r²SCAN gives MgTiRuIr (F4̄3m, no. 216) a unit cell volume (Z = 4) of 232.5 Å³ and a volume per atom of 14.53 Å³.
HSE predicts that Bi₁₂RhTa₂ReO₂₈ (P1, no. 1) has a unit cell volume of 656.9 Å³ and a number of formula units Z of 1.
PET-OMAD-S (machine-learned potential) gives VHfMoC3 (P-3m1) a unit cell volume of 123.5 Å³, a number of atoms in the cell of 12 and a volume per atom of 10.30 Å³.
r2SCAN+D3(BJ) gives HfSn2PtSe8 (P2/m) a unit cell volume (12 atoms) of 303.3 Å³.
PET-MAD-S 1.6 (machine-learned potential) predicts that Ru₄Ge₃Si (R3, no. 146) has a unit cell volume (hexagonal axes) of 338.3 Å³, a number of formula units Z of 3 and a volume per atom of 14.10 Å³.
r²SCAN predicts that TiNi2Si3 (I4/mmm) has a unit cell volume of 319.0 Å³ and a number of atoms in the cell of 24.
MACE-MPA-0+D3(BJ) (machine-learned potential) predicts that MoWS₄ (P6̄m2, no. 187) has a unit cell volume of 107.2 Å³ and a number of formula units Z of 1.
HSE gives Hf₂ZrAuN (P4/mmm, no. 123) a unit cell volume of 85.48 Å³ and a number of formula units Z of 1.
HSE gives LiSi₂BP₄ (I4̄, no. 82) a unit cell volume of 262.1 Å³, a number of atoms in the cell of 16 and a volume per atom of 16.38 Å³.
SCAN predicts that InCl3 (C2/m) has a unit cell volume (16 atoms) of 439.7 Å³.
HSE gives CaAgAsO₄ (Pnma, no. 62) a unit cell volume of 418.9 Å³, a number of formula units Z of 4 and a volume per atom of 14.96 Å³.
DFT-LDA gives AlGe₂TaO₆ (Fm3̄m, no. 225) a unit cell volume of 436.4 Å³, a number of atoms in the cell of 40 and a volume per atom of 10.91 Å³.
HSE gives AgScSe₂ (R3̄m, no. 166) a unit cell volume (hexagonal axes) of 320.3 Å³ and a number of atoms in the cell of 12.
MACE-MPA-0 (machine-learned potential) predicts that Ag3Al5 (Pmmm) has a unit cell volume of 134.0 Å³ and a number of atoms in the cell of 8.
PET-OMat-S (machine-learned potential) gives Ca2EuLa3Zn3In3 (Imm2) a unit cell volume of 687.5 Å³ and a number of formula units Z of 2.
MACE-MPA-0 (machine-learned potential) gives Pt₅PdZn₄ (P4/mmm, no. 123) a unit cell volume (10 atoms) of 147.3 Å³.
r2SCAN+D3 predicts that matlockite-type barium hydride chloride has a unit cell volume of 137.6 Å³, a number of atoms in the cell of 6 and a volume per atom of 22.94 Å³.
GGA-PBEsol predicts that ZnBiInS4 (Imma) has a unit cell volume of 639.1 Å³ and a number of atoms in the cell of 28.
PET-OMat-S (machine-learned potential) predicts that Ca2ZnCu11Ge4 (I4/mmm) has a unit cell volume (36 atoms) of 549.4 Å³.
BLYP predicts that MAX-phase V₂CGe has a unit cell volume (Z = 2) of 99.81 Å³.
r2SCAN+rVV10 gives Tl₂SiSe₃ (P1̄, no. 2) a unit cell volume of 342.5 Å³ and a number of atoms in the cell of 12.
DFT-LDA predicts that CsCl-type cesium iodide (Pm3̄m, no. 221) has a unit cell volume of 85.79 Å³, a number of atoms in the cell of 2 and a volume per atom of 42.89 Å³.
GGA-PBEsol predicts that FeCoGa2 (C2/m) has a unit cell volume of 91.99 Å³ and a number of formula units Z of 2.
r²SCAN gives Na₂S (sodium sulfide) (Pnma, no. 62) a unit cell volume (Z = 4) of 253.4 Å³.
GGA-PBE predicts that Ti₂V₂Si₃Ge (Pmm2, no. 25) has a unit cell volume of 114.5 Å³ and a number of formula units Z of 1.
r2SCAN+rVV10 predicts that Ti₂SnO₆ (Pbcn, no. 60) has a unit cell volume of 384.5 Å³, a number of formula units Z of 4 and a volume per atom of 10.68 Å³.
r2SCAN+U predicts that CoSc2ZrO6 (P1) has a unit cell volume (40 atoms) of 472.8 Å³.
SevenNet-0 (machine-learned potential) predicts that Pt2SiGe (Pmc21) has a unit cell volume of 131.0 Å³ and a number of formula units Z of 2.
HSE06+D3 gives W₂S₇ (P3m1, no. 156) a unit cell volume (Z = 2) of 335.7 Å³.
GGA-PBEsol gives Mg₄CePtAg₂ (R3̄m, no. 166) a unit cell volume (hexagonal axes, Z = 3) of 490.6 Å³.
r²SCAN predicts that SnSi₄ (Imm2, no. 44) has a unit cell volume of 452.6 Å³ and a number of formula units Z of 4.
PET-MAD-S 1.6 (machine-learned potential) predicts that LaPd₂Ge₂ (I4/mmm, no. 139) has a unit cell volume (10 atoms) of 192.7 Å³.